Simulation summary

Compound  Symmetry  System  Functional  a-axis length [angstrom]  Unit-cell parameter b [angstrom]  c [angstrom]  Density [g/cm^3]  Average distance from each atom to its closest neighbor [angstrom]  Distance from cadmium to the closest atom in its first coordination shell [angstrom]
Cd2PtSn  Cmc21  -0.5% uniaxial strain along [001]  r2SCAN  4.014  9.810  8.537  10.64  2.775  2.815